Calculated properties

## Ca3C3I2 (space group #63)
HSE results
theoretical minimum vertical gap between the valence and conduction bands: 1.89 eV

## Y3SbO7 (space group #2)
HSE results
theoretical minimum vertical gap between the valence and conduction bands: 5.11 eV
theoretical band gap including spin-orbit coupling: 5.06 eV
theoretical Eg^dir (with SOC): 5.11 eV